Task: estimate the BEEF-vdW result for F7 In1 La1 Lu1 (Amm2) (remark: doubtful).
Answer: directionally averaged hole effective mass (harmonic mean) 5.034 m_0

Task: estimate the LDA result for C1 Se2 (Cmce) (remark: doubtful: it relaxed to a cell whose proportions differ from the given one's by over 8%).
Answer: directionally averaged hole effective mass (harmonic mean) 0.440 m_0